BiTaOF6 [P21/m] was studied in r2SCAN, where its magnetic moment equals 0.00 μB/formula unit.

Within r2SCAN+U, cobalt vanadium oxide (Co₂V₂O₇) [Fdd2, No. 43] (remark: the magnetic order is undecided) is found to have a magnetic moment of 0.00 μB/formula unit.

4Hb-TaS₂ was studied in r2SCAN, where its magnetic moment equals 0.00 μB/formula unit.

titanium tantalum oxide (TiTaO₄) [Cmmm, No. 65] was studied in RPBE, where its magnetic moment equals 0.58 μB/formula unit.

chromium ruthenium oxide (Cr₂RuO₆) [P4₂/mnm, No. 136] was studied in r2SCAN+U, where its magnetic moment equals 2.00 μB/formula unit.

AgBS₂ [Ima2, No. 46] was studied in r2SCAN+rVV10, where its magnetic moment equals 0.00 μB/formula unit.

Within AM05, Fe₆PtNi intermetallic [I4/mmm, No. 139] (remark: another spin order may be lower) is found to have a magnetic moment of 16.04 μB/formula unit.

tantalum sulfide (Ta₄S) [P4/nmm, No. 129] was studied in optB88-vdW, where its magnetic moment equals 0.00 μB/formula unit.

Within r2SCAN+rVV10, potassium yttrium oxide (KYO₂) [R3̄m, No. 166] is found to have a magnetic moment of 0.00 μB/formula unit.

NbMn₂Co₄Al intermetallic [P4/mmm, No. 123] was studied in r2SCAN, where its magnetic moment equals 10.11 μB/formula unit.

Within HSE06, θ-Fe4Al13 [C2/m] is found to have a magnetic moment of 0.01 μB/formula unit.

mercury tantalum palladium sulfide (Hg₆Ta₃Pd₂S₆) [P321, No. 150] was studied in r2SCAN, where its magnetic moment equals 0.00 μB/formula unit.

Within r2SCAN, calcium yttrium antimonide (Ca₃Y₂Sb₄) [Pc, No. 7] is found to have a magnetic moment of 0.00 μB/formula unit.

MnGaGe [P4/nmm] was studied in LDA+SOC (remark: other calculations of this phase find no net moment), where its magnetic moment equals 2.04 μB/formula unit.

Within r2SCAN+rVV10, Sc₂Te₂Se [R3̄m, No. 166] is found to have a magnetic moment of 0.00 μB/formula unit.

ytterbium molybdenum nitride (Yb₂MoN₄) [P2₁2₁2, No. 18] was studied in r2SCAN, where its magnetic moment equals 0.00 μB/formula unit.